formula & space group & theory & conventional cell volume (14 atoms) [Å³] \\
\hline
tetragonal Pb$_{4}$As$_{2}$O & I4mm & GAM & 408.3 \\